Computed values

Ba3WO6 in Fm-3m / PBEsol / unit cell volume: 681.9 Å³ / number of atoms in the cell: 40
Cl2H5N in Imm2, No. 44 / rVV10 / conventional cell volume (16 atoms): 219.2 Å³
CLu3Sn in Pm-3m, No. 221 / PET-OMat-S (machine-learned potential) / volume of the unit cell (Z = 1): 107.4 Å³
CaS3 in Pmm2, No. 25 / LAK (remark: doubtful: the k-mesh, or the interpolation on it, may be too coarse) / unit cell volume (Z = 1): 88.46 Å³ / volume per atom: 22.11 Å³